BaSr$_{2}$Ni (Cmcm)
functional: r2SCAN+rVV10
resistivity–mean free path product along the worst axis: 55.7 ×10⁻¹⁶ Ω m²